DFT results

CaCu5 [P6/mmm]; r²SCAN; cell volume V (Z = 1) 88.44 Å³; volume per atom 14.74 Å³
Hf2SnSiO8 [P-1]; PBE; unit cell volume 126.8 Å³; number of formula units Z 1
Cu2MgO4 [C2/m]; r²SCAN; volume of the unit cell 141.0 Å³; number of formula units Z 2
Ga2PSb [P-4m2]; PBE; unit cell volume 100.8 Å³; number of atoms in the cell 4; volume per atom 25.19 Å³
Hf3Ni2Sn3 [Amm2]; PBE; volume of the conventional unit cell (Z = 2) 319.7 Å³
A15 Zr3Sn [Pm-3n]; PET-OMat-S (machine-learned potential); unit cell volume (8 atoms) 179.4 Å³
CaMgPtGa [Amm2]; r²SCAN; volume of the unit cell 331.5 Å³; number of atoms in the cell 16; volume per atom 20.72 Å³
Cs2SnO2S [Cmcm]; PBE; volume of the conventional unit cell 623.0 Å³; number of atoms in the cell 24
Sc2H3P3O9 [P6_3/m]; SevenNet-0 (machine-learned potential); volume of the conventional unit cell 493.5 Å³; number of atoms in the cell 34; volume per atom 14.51 Å³
KGaC2O6 [R-3]; SevenNet-0 (machine-learned potential); unit cell volume (hexagonal axes) 373.1 Å³; number of formula units Z 3
Zn4SeS3 [P-43m]; PBEsol; unit-cell volume (8 atoms) 160.0 Å³
NbW4Mo [Amm2]; PBEsol; volume of the conventional unit cell (12 atoms) 190.5 Å³
Pt4Co4Si3Ge [Pm]; PBEsol; unit-cell volume 150.9 Å³; number of formula units Z 1
Rh5As4P [P2_1/c]; r2SCAN+rVV10; volume of the unit cell 637.2 Å³; number of atoms in the cell 40
TiMoS3Se [Cm]; r2SCAN+rVV10; conventional cell volume 229.1 Å³; number of atoms in the cell 12
Ni2AsI [P-6m2]; LDA; unit-cell volume 66.58 Å³; number of atoms in the cell 4; volume per atom 16.65 Å³
ScZr3Sb2 [I4mm]; r²SCAN; volume of the unit cell 273.7 Å³; number of formula units Z 2
TiNbCu8 [P4/m]; MACE-MPA-0 (machine-learned potential); volume of the unit cell 130.8 Å³; number of formula units Z 1
Ho2RuPt [Fm-3m]; r²SCAN; conventional cell volume (16 atoms) 314.6 Å³
Th2N2ClF [P4/nmm]; r2SCAN+rVV10; volume of the unit cell 210.6 Å³; number of formula units Z 2
rock-salt MnO [Fm-3m]; PBEsol (remark: not the ground state); unit cell volume (Z = 4) 81.85 Å³
Mg2CdZnO4 [Cm]; r²SCAN; volume of the conventional unit cell (16 atoms) 205.6 Å³
Nb3C2 [R-3c]; r²SCAN; cell volume (hexagonal axes, Z = 6) 390.3 Å³
MgPtPb [F-43m]; r2SCAN+rVV10; volume of the unit cell (Z = 4) 263.5 Å³; volume per atom 21.96 Å³
CoNi2Ga [P4/mmm]; SevenNet-l3i5 (machine-learned potential); volume of the conventional unit cell 45.88 Å³; number of atoms in the cell 4
CsIF2 [P6_3/mmc]; r²SCAN; unit-cell volume (Z = 2) 263.7 Å³
Cs3Pb2US6 [C2/m]; r2SCAN+rVV10; unit-cell volume (Z = 2) 736.6 Å³
BaCu3Si [R3m]; BEEF-vdW; unit cell volume (hexagonal axes, 15 atoms) 304.6 Å³; volume per atom 20.30 Å³
L12 Ag3Mg [Pm-3m]; BLYP; cell volume V 76.61 Å³; number of formula units Z 1
Heusler Ni2CuSn; MACE-MPA-0 (machine-learned potential); volume of the unit cell 213.3 Å³; number of atoms in the cell 16
Ca2PdGe3 [P6/mmm]; r²SCAN; unit-cell volume (Z = 2) 262.3 Å³; volume per atom 21.86 Å³
LaNbGe [P4/nmm]; optB86b-vdW; unit-cell volume (Z = 2) 139.3 Å³; volume per atom 23.21 Å³